Calculated properties

According to r2SCAN+rVV10, C11H7N [P21, #4] has an average QTAIM atomic volume of C of 10.5 Å^3, an average QTAIM atomic volume of H of 6.3 Å^3 and an average QTAIM atomic volume of N of 23.7 Å^3.
According to DFT-r2SCAN, the (001) surface of LaZnB5O10 (lanthanum zinc pentaborate) [P21/c, #14] (outermost layer BO (out of BO2), subsurface O (out of BO2) and B) has a surface energy σ of 0.93 J m⁻².
At the DFT-r2SCAN level, Be2Sn2As3P [C2] shows an axial strain εa (%) at a volume strain of 1% of 0.34, an axial strain εb (%) at a volume strain of 1% of 0.32 and a Δc/c (%) per 1% ΔV/V of 0.33.
At the r2SCAN+rVV10 shifted to the HSE06 gap level, C15H14N2OSe [P-1] shows a computed excess of the optical onset over the energy gap of 0.08 eV, an optical absorption edge at 10 μm⁻¹ (direct transitions only) of 2.66 eV, an α_dir(589 nm) of 0.00 per μm and a maximum theoretical PV efficiency for a 0.5-micrometer-thick absorber (direct absorption only) of 9.2 %.
At the r2SCANh level, Tl4Nb2S11 [P-1] shows an E_form of -0.69 eV per atom.
At the r2SCAN with HSE06 band edges level, a sulfur-for-nitrogen substitution (S_{N}) in Zr3O3N2 [Cmcm, #63] (at the defect's most favorable μ limit) shows a midgap formation energy of 1.97 eV.
At the DFT-r2SCAN level, a randomly mixed alloy of RuSc0.5Al0.5 [Pm-3m, #221] shows a mixing enthalpy ΔH_mix of 19.3 meV/atom, an interaction parameter Ω of 0.155 eV per shared site, a mass density of 7.70 g/cm³ and an excess volume relative to Vegard's law of 0.4 %.
At the r2SCAN+rVV10 level, Y3Sc2Sb3 [P63/mcm] shows a Vzz at the Y nucleus of -3.20 ×10²¹ V/m², a (Vxx − Vyy)/Vzz at the Y site of 0.61, a Vzz at the Sc nucleus of -0.08 ×10²¹ V/m², a (Vxx − Vyy)/Vzz at the Sc site of 0.00, a Sc NQCC (absolute value) of 0.413 MHz and a maximum scandium nuclear quadrupole resonance (NQR) frequency of 0.088 MHz.
At the DFT-r2SCAN level, RhCuZn6 intermetallic [Pmm2, #25] shows an imaginary part of the interband dielectric function at 3 eV of 15 and an imaginary part of the interband dielectric function at 5 eV of 6.9.
At the DFT-r2SCAN level, Cu2(OH)3Cl (copper oxychloride) [C2/m, #12] shows a total magnetic moment per atom of 0.00 μ_B/atom.
At the r2SCAN+rVV10 shifted to the HSE06 gap level, NaC6O2Br4 [P21/c, #14] shows a refractive index n along [010] at λ = 589 nm of 1.29, a n (λ = 589 nm, E at 9° to c) of 2.06 and a refractive index at 589 nm nearly parallel to a* of 2.42.
According to r2SCAN+U, Ba2CeSbO6 [C2/m, #12] (T = 300 K) has a frequency ω at which the normalized cumulative κL reaches 50% of 83 cm⁻¹ and a frequency ω at which the normalized cumulative κL reaches 90% of 253 cm⁻¹.
At the DFT-PBEsol level, the aluminum gallium niobium oxide AlGaNb2O8 [Cm, #8] (+1% strain along the [001] axis, no transverse cell relaxation) (remark: doubtful) shows a hole conductivity effective mass (directional harmonic mean) of 2.667 m₀.
At the r2SCAN+rVV10 level, KThPt2Sb2 [P-3m1] shows a Vzz at the Sb nucleus of -15.3 ×10²¹ V/m², a (Vxx − Vyy)/Vzz at the Sb site of 0.00, a Sb NQCC (absolute value) of 201 MHz and a maximum antimony nuclear quadrupole resonance (NQR) frequency of 60.2 MHz.
At the r2SCAN shifted to the HSE06 gap level, Ag3TaI2F6 [C2/m] shows a static index of refraction (electronic only) of 1.88, an optical permittivity ε_opt of 3.52, a refractive index n (λ = 589 nm) of 1.93, a birefringence Δn at long wavelengths of 0.118, a birefringence at 589 nm of 0.133 and an Abbe number of 24.
At the optPBE-vdW level, Pt2Ni2GeSi [P4mm, #99] shows an average volume per atom of 13.7 Å^3/atom.
At the DFT-r2SCAN level, the yttrium palladium arsenide YPdAs [P63mc, #186] shows an occupation n_4d per Y atom of 2.0, an yttrium 4d band centre (filled states only, Fermi level at zero) of -3.63 eV, an occupation n_4d per Pd atom of 9.2, a palladium 4d band centre (filled states only, Fermi level at zero) of -4.06 eV, an occupation n_4s per As atom of 1.5 and an arsenic 4s band centre (filled states only, Fermi level at zero) of -12.29 eV.
At the DFT-r2SCAN level, Nb6Rh5Ir intermetallic [Immm, #71] shows an imaginary part of the interband dielectric function at 3 eV of 21 and an imaginary part of the interband dielectric function at 5 eV of 15.
According to DFT-r2SCAN, ZrRhPtAu [Pmmm] has an occupation n_5d per Au atom of 9.5 and a gold 5d band centre (filled states only, Fermi level at zero) of -5.92 eV.
According to r2SCAN+U, Bi3Cu2Sb3O14 [C2/m] has an energy above the hull (EAH) of 45 meV/atom, a mass density of 7.98 g/cm³ and a ΔEf with SOC of -1.347 eV per atom.
At the DFT-HSE06 level, Li3Zn intermetallic [Fm-3m, #225] (remark: doubtful: it includes the strain energy of another functional's geometry) shows an E_form of -0.08 eV per atom.
According to DFT-r2SCAN, BaRhAsF [P4/nmm, #129] has a Ba 5d partial density of states at the Fermi level per eV per Ba atom of 0.18, a Rh 4d partial density of states at the Fermi level per eV per Rh atom of 0.62, an As 4s partial density of states at the Fermi level per eV per As atom of 0.008, an As 4p partial density of states at the Fermi level per eV per As atom of 0.37 and a F 2p partial density of states at the Fermi level per eV per F atom of 0.009.
According to DFT-r2SCAN, Co4Ir3 intermetallic [P-1, #2] has an average QTAIM atomic volume of Co of 10.0 Å^3 and an average QTAIM atomic volume of Ir of 16.3 Å^3.
According to r2SCAN+U+rVV10, the copper iron chloride CuFe2Cl6 [Cc, #9] has a total magnetic moment per atom of 0.00 μ_B/atom.